First-principles data

| Crystal | Space group | Theory | Unsigned quadrupole coupling constant (QCC) of Cu [MHz] | Highest nuclear quadrupole resonance frequency of copper [MHz] |
|---|---|---|---|---|
| orthorhombic potassium copper protactinium sulfide (KCuPaS$_{3}$) | Cmcm, orthorhombic | r2SCAN | 4.19 | 2.15 |